DFT results

formula & space group & system & functional & remark & result \\
\hline
Bi12SnO20 & I23, no. 197 & N-for-O substitution, Wyckoff 8c, x = 0.39, y = 0.39, z = 0.39, in the chemical potential limit that most favors the defect & r2SCAN with HSE06 band edges & further charges may be stable & formation energy at the VBM for charge state +3 -0.56 eV; formation energy at the VBM for charge state +2 1.11 eV; formation energy at the VBM for charge state +1 2.61 eV; formation energy at the VBM for charge state 0 3.49 eV; formation energy at the VBM for charge state -1 4.64 eV \\
Ca2SbAs2 & P4/mbm, no. 127 & - & r2SCAN+rVV10 & - & calcium electric field gradient (Vzz) 2.35 ×10²¹ V/m²; ηQ(Ca) 0.56; Ca quadrupolar coupling magnitude 2.32 MHz; highest nuclear quadrupole resonance frequency of calcium 0.480 MHz; antimony electric field gradient (Vzz) -28.0 ×10²¹ V/m²; ηQ(Sb) 0.00 \\
Mn4B2S6O25 & P-3, no. 147 & - & r2SCAN+U & - & occupation n_2p per O atom 4.9; occupied O 2p band center relative to the valence band maximum -3.88 eV \\
Na2MnScTe4 & P2/m, no. 10 & - & r2SCAN+rVV10 & - & average Bader volume of Na 10.0 Å³; average Bader volume of Mn 13.5 Å³; average Bader volume of Sc 11.6 Å³; average Bader volume of Te 43.9 Å³ \\